DFT results

Calculations on ClCr2ISe2 (Pmm2, orthorhombic) with r2SCAN+rVV10 shifted to the HSE06 gap yield a theoretical onset energy in excess of the band gap E_g of 0.07 eV and a photon energy hν at the 10 per micron onset of direct absorption of 1.22 eV.
Calculations on H5LuOs (Cmcm, orthorhombic) with r2SCAN shifted to the HSE06 gap yield a theoretical onset energy in excess of the band gap E_g of 0.06 eV, a photon energy hν at the 10 per micron onset of direct absorption of 2.70 eV, a direct optical absorption coefficient α at λ = 589 nm of 0.00 per μm and a photovoltaic efficiency limit of a 0.5 μm film from direct optical transitions of 9.2 %.